| crystal | space group | method | result |
|---|---|---|---|
| TiNbGa2 | Pmmm | PBE | cell volume V 65.21 Å³; number of atoms in the cell 4 |
| AuNi2Sn2 | Pmma | r2SCAN | volume of the conventional unit cell 166.5 Å³; number of atoms in the cell 10 |
| Rb2PtC2 | P-3m1 | PBE | unit-cell volume (5 atoms) 136.0 Å³ |
| In2NSb | R3m | r2SCAN | unit cell volume (hexagonal axes) 537.6 Å³; number of formula units Z 6 |
| SrAgSb | P6_3/mmc | r2SCAN+rVV10 | conventional cell volume (6 atoms) 168.1 Å³; volume per atom 28.02 Å³ |
| greenockite (CdS) | - | Stillinger-Weber (force field) | cell volume V 99.33 Å³; number of atoms in the cell 4 |
| ordered Ge0.25Si0.75 | P-4m2 | PET-OMAD-S (machine-learned potential) | volume of the conventional unit cell (4 atoms) 82.39 Å³; volume per atom 20.60 Å³ |
| PbAu3O6 | R-3 | r2SCAN | volume of the conventional unit cell (hexagonal axes, 60 atoms) 837.6 Å³ |
| CdZnGe2As4 | I-4 | HSEsol | conventional cell volume 372.7 Å³; number of formula units Z 2 |
| MnAu4 | I4/m | HSE06 | unit cell volume (10 atoms) 172.7 Å³; volume per atom 17.27 Å³ |
| Cs4Zn3CdAs4 | I-42m | HSE06 | unit-cell volume 726.4 Å³; number of formula units Z 2 |
| B2NAs | P-4m2 | r2SCAN+rVV10 | unit cell volume (4 atoms) 38.14 Å³; volume per atom 9.536 Å³ |
| Li2NpN2 | P-3m1 | r2SCAN | volume of the conventional unit cell (5 atoms) 58.40 Å³ |
| InGa3P4 | Amm2 | PET-OMat-S (machine-learned potential) | volume of the unit cell (16 atoms) 355.8 Å³ |
| PbCl2 | Fm-3m | r2SCAN | unit cell volume 343.2 Å³; number of atoms in the cell 12 |
| CaAcSnH | P4/nmm | r2SCAN+rVV10 | unit cell volume (8 atoms) 209.0 Å³ |
| LiCuO | Cmme | PBE | conventional cell volume (12 atoms) 152.9 Å³ |
| VW2Cr3 | P4/mmm | r2SCAN | cell volume (Z = 1) 79.15 Å³ |
| Pd6Cu5Zn | Cmmm | r2SCAN | unit cell volume (Z = 2) 319.7 Å³ |
| Ag2Bi2ZrO4Se2 | I4/mmm | PET-OMAD-S (machine-learned potential) | conventional cell volume 355.8 Å³; number of formula units Z 2 |
| LuIrSi3 | I4mm | SevenNet-0 (machine-learned potential) | unit-cell volume (10 atoms) 168.9 Å³; volume per atom 16.89 Å³ |
| ordered Hg0.2Zn0.8S | R3m | PET-OMat-S (machine-learned potential) | cell volume (hexagonal axes, 30 atoms) 643.1 Å³ |
| alpha-Ti | P6_3/mmc | r2SCAN | unit cell volume 34.60 Å³; number of atoms in the cell 2; volume per atom 17.30 Å³ |
| Ca2Ir2Al | Immm | r2SCAN | unit cell volume 204.9 Å³; number of formula units Z 2 |